DFT results

CaBiO<sub>3</sub> [R3, no. 146] by r2SCAN meta-GGA => mean Ca Bader volume 12.2 Å3, mean Bi Bader volume 15.8 Å3, mean O Bader volume 15.6 Å3
Ta<sub>2</sub>Ni<sub>3</sub>Al [P6<sub>3</sub>/mmc, no. 194] by r2SCAN meta-GGA => mean Ta Bader volume 15.3 Å3, mean Ni Bader volume 14.2 Å3, mean Al Bader volume 6.2 Å3
Sr<sub>2</sub>CoIr [R3m, no. 160] by r2SCAN+rVV10 => mean Sr Bader volume 34.6 Å3, mean Co Bader volume 19.1 Å3, mean Ir Bader volume 32.2 Å3
ZrPd<sub>6</sub>Pt<sub>5</sub> [Immm, no. 71] by r2SCAN meta-GGA => mean Zr Bader volume 11.6 Å3, mean Pd Bader volume 14.7 Å3, mean Pt Bader volume 17.1 Å3
Rb<sub>10</sub>Au<sub>4</sub>Se [R-3m, no. 166] by r2SCAN meta-GGA => mean Rb Bader volume 36.3 Å3, mean Au Bader volume 65.4 Å3, mean Se Bader volume 57.8 Å3
Ti<sub>3</sub>N<sub>2</sub> [R-3c, no. 167] by r2SCAN meta-GGA => mean Ti Bader volume 10.8 Å3, mean N Bader volume 11.5 Å3
Fe<sub>2</sub>Ni<sub>8</sub>Cu [C2/m, no. 12] by r2SCAN meta-GGA => mean Fe Bader volume 10.2 Å3, mean Ni Bader volume 11.0 Å3, mean Cu Bader volume 10.9 Å3
Ni<sub>9</sub>ZnAs<sub>2</sub> [I4/mmm, no. 139] by r2SCAN meta-GGA => mean Ni Bader volume 10.6 Å3, mean Zn Bader volume 10.4 Å3, mean As Bader volume 14.1 Å3
YbOsB<sub>4</sub> [Pbam, no. 55] by r2SCAN meta-GGA => mean Yb Bader volume 12.4 Å3, mean Os Bader volume 15.0 Å3, mean B Bader volume 8.1 Å3
EuCuSF [P4/nmm, no. 129] by r2SCAN meta-GGA => mean Eu Bader volume 17.8 Å3, mean Cu Bader volume 12.3 Å3, mean S Bader volume 22.6 Å3, mean F Bader volume 12.7 Å3
HfCo<sub>7</sub> [P4/mmm, no. 123] by r2SCAN meta-GGA => mean Hf Bader volume 12.1 Å3, mean Co Bader volume 11.8 Å3
La<sub>4</sub>Zn<sub>3</sub> [R-3m, no. 166] by r2SCAN meta-GGA => mean La Bader volume 28.8 Å3, mean Zn Bader volume 29.1 Å3
Fr<sub>3</sub>Li<sub>2</sub>F<sub>5</sub> [Fmm2, no. 42] by r2SCAN meta-GGA => mean Fr Bader volume 37.8 Å3, mean Li Bader volume 3.4 Å3, mean F Bader volume 17.1 Å3
La<sub>3</sub>Pd<sub>7</sub>Ga<sub>2</sub> [I4/mmm, no. 139] by r2SCAN meta-GGA => mean La Bader volume 20.7 Å3, mean Pd Bader volume 21.5 Å3, mean Ga Bader volume 15.0 Å3
KBaYBr6 [P-31c] by r2SCAN+rVV10 => mean K Bader volume 22.5 Å3, mean Ba Bader volume 28.9 Å3, mean Y Bader volume 14.7 Å3, mean Br Bader volume 44.7 Å3
Ca<sub>2</sub>Ni<sub>4</sub>Ge<sub>3</sub>As [P4mm, no. 99] by r2SCAN meta-GGA => mean Ca Bader volume 13.2 Å3, mean Ni Bader volume 14.3 Å3, mean Ge Bader volume 19.5 Å3, mean As Bader volume 21.4 Å3
La<sub>6</sub>Ir<sub>2</sub>AsSe<sub>3</sub> [C2/m, no. 12] by r2SCAN+rVV10 => mean La Bader volume 22.5 Å3, mean Ir Bader volume 33.0 Å3, mean As Bader volume 33.7 Å3, mean Se Bader volume 34.2 Å3
C<sub>2</sub>H<sub>2</sub>O<sub>4</sub>·2H<sub>2</sub>O [P2<sub>1</sub>/c, no. 14] by r2SCAN+rVV10 => mean C Bader volume 4.3 Å3, mean H Bader volume 1.5 Å3, mean O Bader volume 16.1 Å3
CeCu2Se3 [P21/m] by r2SCAN+rVV10 => mean Ce Bader volume 19.1 Å3, mean Cu Bader volume 14.5 Å3, mean Se Bader volume 28.6 Å3
Ca<sub>2</sub>PdCu<sub>3</sub>Ge<sub>4</sub> [P-4m2, no. 115] by r2SCAN meta-GGA => mean Ca Bader volume 13.7 Å3, mean Pd Bader volume 20.4 Å3, mean Cu Bader volume 15.8 Å3, mean Ge Bader volume 20.3 Å3
HfTi2PdN [P4/mmm] by r2SCAN meta-GGA => mean Hf Bader volume 13.6 Å3, mean Ti Bader volume 10.7 Å3, mean Pd Bader volume 27.0 Å3, mean N Bader volume 11.4 Å3
LaFe2GeN [Cmcm] by r2SCAN meta-GGA => mean La Bader volume 19.3 Å3, mean Fe Bader volume 12.8 Å3, mean Ge Bader volume 19.6 Å3, mean N Bader volume 13.2 Å3
magnesium aluminate [R3m, no. 160] by r2SCAN meta-GGA => mean Mg Bader volume 4.5 Å3, mean Al Bader volume 3.4 Å3, mean O Bader volume 13.6 Å3
BaSbO(BO<sub>3</sub>) [Pnma, no. 62] by r2SCAN meta-GGA => mean Ba Bader volume 24.0 Å3, mean Sb Bader volume 20.6 Å3, mean B Bader volume 1.6 Å3, mean O Bader volume 15.4 Å3